DFT results

## tetragonal Ga2InIr2 [P4/mbm, no. 127]
r²SCAN results
first-neighbor distance r(Ir–Ga): 2.59 Å
first-neighbor distance r(Ir–In): 2.79 Å

## monoclinic Ag5GeO4 [P2_1/c, no. 14]
r²SCAN results
first-neighbor distance r(Ge–O): 1.76 Å
first-neighbor distance r(Ag–O): 2.22 Å

## tetragonal Fe2Zn [I4/mmm, no. 139]
r²SCAN results
Fe–Fe nearest-neighbor distance: 2.44 Å
first-neighbor distance r(Fe–Zn): 2.57 Å

## rhombohedral LiO6RuSr3 [R-3c, no. 167]
r²SCAN results
first-neighbor distance r(Ru–O): 1.96 Å
first-neighbor distance r(Li–O): 2.26 Å
first-neighbor distance r(Sr–O): 2.49 Å

## rhombohedral Fe8Hf3Sn [R3m, no. 160]
r²SCAN results
Fe–Fe nearest-neighbor distance: 2.47 Å
first-neighbor distance r(Hf–Fe): 2.88 Å
first-neighbor distance r(Fe–Sn): 2.90 Å

## tetragonal CLa2PdRu [P4/mmm, no. 123]
r²SCAN results
first-neighbor distance r(Ru–C): 1.93 Å
first-neighbor distance r(La–C): 2.65 Å
first-neighbor distance r(La–Pd): 3.28 Å

## orthorhombic Mo3Ni [Cmmm, no. 65]
r²SCAN results
first-neighbor distance r(Mo–Ni): 2.54 Å
Mo–Mo nearest-neighbor distance: 2.66 Å

## tetragonal Ba2Ca4Ni [I4/mmm, no. 139]
r²SCAN results
first-neighbor distance r(Ca–Ni): 2.68 Å
first-neighbor distance r(Ba–Ca): 4.12 Å

## monoclinic Cs3K2O6Tc [C2/m, no. 12]
r²SCAN results
first-neighbor distance r(Tc–O): 1.90 Å
first-neighbor distance r(K–O): 2.72 Å
first-neighbor distance r(Cs–O): 2.84 Å

## C15H11FO [Cc]
r2SCAN+rVV10 results
first-neighbor distance r(C–H): 1.08 Å
first-neighbor distance r(C–O): 1.23 Å
C–C nearest-neighbor distance: 1.35 Å
first-neighbor distance r(C–F): 1.35 Å

## ZrNiIr [Imma]
r²SCAN results
Ni–Ni nearest-neighbor distance: 2.43 Å
first-neighbor distance r(Ni–Ir): 2.53 Å
first-neighbor distance r(Zr–Ir): 2.90 Å

## hexagonal Ge2Ni3SiTi3 [P-62m, no. 189]
r²SCAN results
first-neighbor distance r(Ni–Si): 2.36 Å
first-neighbor distance r(Ni–Ge): 2.39 Å
first-neighbor distance r(Ti–Si): 2.58 Å

## tetragonal CuGa4Rh3Y2 [P-4m2, no. 115]
r²SCAN results
first-neighbor distance r(Cu–Ga): 2.47 Å
first-neighbor distance r(Rh–Ga): 2.47 Å
first-neighbor distance r(Y–Rh): 3.04 Å

## rhombohedral Ag2Al7CaY2 [R-3m, no. 166]
r²SCAN results
first-neighbor distance r(Ag–Al): 2.70 Å
Al–Al nearest-neighbor distance: 2.72 Å
first-neighbor distance r(Y–Al): 3.19 Å
first-neighbor distance r(Ca–Ag): 3.21 Å

## orthorhombic Sc14TiZr [Amm2, no. 38]
r²SCAN results
first-neighbor distance r(Sc–Ti): 3.14 Å
Sc–Sc nearest-neighbor distance: 3.16 Å
first-neighbor distance r(Sc–Zr): 3.16 Å

## orthorhombic AgBaLuSe3 [Cmcm, no. 63]
r2SCAN+rVV10 results
first-neighbor distance r(Ag–Se): 2.59 Å
first-neighbor distance r(Lu–Se): 2.85 Å
first-neighbor distance r(Ba–Se): 3.22 Å